{"compound": "monoclinic Nb2O3", "space_group": "C2/c", "system": "electrons", "method": "HSE06 + SOC", "Seebeck coefficient (1e+18 cm⁻³ doping, 600 K) [μV K⁻¹]": -2, "Seebeck coefficient (1e+19 cm⁻³ doping, 600 K) [μV K⁻¹]": -2, "Seebeck coefficient (1e+20 cm⁻³ doping, 600 K) [μV K⁻¹]": -2, "Seebeck coefficient (1e+21 cm⁻³ doping, 600 K) [μV K⁻¹]": -9}
{"compound": "Th6Mg23", "space_group": "Fm-3m", "method": "r2SCAN meta-GGA", "atomic volume [Å3/atom]": 25.2}
{"compound": "AgCu5", "space_group": "R32", "method": "OFR2", "atomic volume [Å3/atom]": 12.3}
{"compound": "cubic Ac(100)/hexagonal Ru(10-10) interface, lattice match 3", "method": "r²SCAN+rVV10", "ideal work of separation [J/m²]": 3.44, "d_min (film–substrate) [Å]": 2.76, "contact potential difference Φ(Ac) − Φ(Ru) [eV]": -2.14}
{"compound": "amorphous germanium-tellurium-sulfur (5 at.% Ge, 52 at.% Te and 43 at.% S)", "method": "r²SCAN+rVV10", "remark": "a learned potential made the glass", "material density [g/cm^3]": 4.44}
{"compound": "hexagonal DyH3", "system": "electrons", "method": "r²SCAN + SOC", "remark": "The undoped crystal's own electrons and holes change the coefficient by 10 μV/K or more up to 10¹⁹ per cm³ at 300 K, up to 10²⁰ at 600 K and up to 10²⁰ at 900 K, and the second set's often at heavier doping and lower temperature too. Those values, of which some even have their sign reversed, hang on the gap, and on giving electrons and holes the same relaxation time. r2SCAN can close a real gap. In the DFT code and without spin-orbit coupling, HSE06 gives these bands a gap of 0.22 eV", "maximum S²σ/τ at 600 K for abs(S) ≥ 100 μV/K [×10¹⁰ W/(m K² s)]": 6.5, "maximum S²σ/τ at 900 K for abs(S) ≥ 100 μV/K [×10¹⁰ W/(m K² s)]": 12}
{"compound": "Ti2Te", "space_group": "C2/m", "method": "r2SCAN meta-GGA", "N(E_F) with SOC [per eV per atom]": 0.62}
{"compound": "C2/c Y2SiO5(10-1) on P63mc CuI(10-10)", "method": "r²SCAN+rVV10", "ideal work of separation [J/m²]": 0.49, "d_min (film–substrate) [Å]": 1.97, "interfacial dipole [eV]": -0.71}
{"compound": "monoclinic CrZr2S4", "space_group": "C2/m", "method": "HSE06 hybrid DFT", "calculated band gap E_g [eV]": 0.00}
{"compound": "rhombohedral Cs2TiTe3O12", "space_group": "R-3m", "method": "r2SCAN meta-GGA", "electronic part of the relative permittivity at the r²SCAN level": 4.04}
{"compound": "orthorhombic Sr3GaAlGe2", "space_group": "Imm2", "method": "r2SCAN meta-GGA", "elastic modulus c11 [GPa]": 115, "elastic modulus c12 [GPa]": 15.9, "elastic modulus c13 [GPa]": 20.1, "elastic modulus c22 [GPa]": 81.2, "elastic modulus c23 [GPa]": 22.8, "elastic modulus c33 [GPa]": 92.5}
{"compound": "rhombohedral Y2MgRhO6", "space_group": "R3", "method": "r2SCAN meta-GGA", "ΔE_f [eV atom⁻¹]": -2.75}
{"compound": "triclinic BaFe2(PO4)2", "space_group": "P1", "method": "r²SCAN+U and HSE06", "high-frequency dielectric constant ε_∞": 3.12, "ionic dielectric constant": 6.84, "optical index n": 1.77, "double refraction": 0.085, "reflectance R (hν < E_g)": 0.077, "electronic part of the polarisability (α_el) [Å³ per formula unit]": 16.0}
{"compound": "Pbcn Mo2C(101) on P63/mmc YSF(0001)", "method": "r²SCAN+rVV10 with HSE06 band edges", "remark": "this method failed a lab check: a barrier's change between two metals on one substrate", "electron barrier height [eV]": 1.11, "hole barrier height [eV]": 2.42}
{"compound": "orthorhombic Pd3Cu2B", "space_group": "Cmmm", "method": "r2SCAN meta-GGA", "real part of the relative permittivity at 633 nm": -8.7, "imaginary dielectric function ε_2(633 nm)": 18}
{"compound": "monoclinic ordered ScPtGa0.5Al1.5", "space_group": "Cm", "method": "r2SCAN meta-GGA", "calculated E_gap with SO coupling [eV]": 0.00}